## Co2GaAl (space group Fm-3m)
r2SCAN results
states at the Fermi level per eV per atom of its element (Co 3d): 0.31
states at the Fermi level per eV per atom of its element (Ga 4s): 0.007
states at the Fermi level per eV per atom of its element (Ga 4p): 0.090
states at the Fermi level per eV per atom of its element (Al 3p): 0.073

## V5Si (space group Cmmm, No. 65)
r2SCAN results
states at the Fermi level per eV per atom of its element (V 3d): 0.81
states at the Fermi level per eV per atom of its element (Si 3p): 0.13

## Cu3Au2Be2 (space group C2/m, No. 12)
r2SCAN results
states at the Fermi level per eV per atom of its element (Cu 3d): 0.091
states at the Fermi level per eV per atom of its element (Au 5d): 0.077

## MgZrPtZn (space group F-43m, No. 216)
r2SCAN results
states at the Fermi level per eV per atom of its element (Zr 4d): 1.18
states at the Fermi level per eV per atom of its element (Pt 5d): 0.21
states at the Fermi level per eV per atom of its element (Zn 3d): 0.019

## Rb2CuMnBr6 (space group I4/mmm, No. 139)
r2SCAN+U+rVV10 results
states at the Fermi level per eV per atom of its element (Cu 3d): 0.18
states at the Fermi level per eV per atom of its element (Mn 3d): 0.026
states at the Fermi level per eV per atom of its element (Br 4p): 0.042

## BaAgIn (space group C2/m, No. 12)
r2SCAN results
states at the Fermi level per eV per atom of its element (Ba 5d): 0.48
states at the Fermi level per eV per atom of its element (Ag 4d): 0.031
states at the Fermi level per eV per atom of its element (In 5s): 0.038
states at the Fermi level per eV per atom of its element (In 5p): 0.57

## Ca3LaSe4 (space group I4/mmm, No. 139)
r2SCAN+rVV10 results
states at the Fermi level per eV per atom of its element (Ca 3d): 0.27
states at the Fermi level per eV per atom of its element (La 5d): 0.88
states at the Fermi level per eV per atom of its element (La 4f): 0.11
states at the Fermi level per eV per atom of its element (Se 4p): 0.028

## Ca4Au3Ga (space group Pmm2, No. 25)
r2SCAN results
states at the Fermi level per eV per atom of its element (Ca 3d): 0.51
states at the Fermi level per eV per atom of its element (Au 5d): 0.051
states at the Fermi level per eV per atom of its element (Ga 4s): 0.028
states at the Fermi level per eV per atom of its element (Ga 4p): 1.21

## PtCrO2 (space group R-3m, No. 166)
r2SCAN+U results
states at the Fermi level per eV per atom of its element (Pt 5d): 0.31
states at the Fermi level per eV per atom of its element (Cr 3d): 0.007
states at the Fermi level per eV per atom of its element (O 2p): 0.010

## La9Sb5O5 (space group P4/n, No. 85)
r2SCAN+rVV10 results
states at the Fermi level per eV per atom of its element (La 5d): 0.56
states at the Fermi level per eV per atom of its element (La 4f): 0.066
states at the Fermi level per eV per atom of its element (Sb 5s): 0.003
states at the Fermi level per eV per atom of its element (Sb 5p): 0.064
states at the Fermi level per eV per atom of its element (O 2p): 0.025

## Li3Ta12O31 (space group Pm)
r2SCAN results
states at the Fermi level per eV per atom of its element (Ta 5d): 0.022
states at the Fermi level per eV per atom of its element (O 2p): 0.001

## NiIr2Te4 (space group Fd-3m, No. 227)
r2SCAN results
states at the Fermi level per eV per atom of its element (Ir 5d): 0.17
states at the Fermi level per eV per atom of its element (Ni 3d): 0.35
states at the Fermi level per eV per atom of its element (Te 5s): 0.005
states at the Fermi level per eV per atom of its element (Te 5p): 0.23